Simulation summary

VBr2I (No. 63), Se atom occupying a Br lattice site (Se_Br), substituted fraction x = 1/16; r2SCAN+D3(BJ); doped-site bond distance d_avg, averaged over the 2 nearest neighbours: 2.378 Å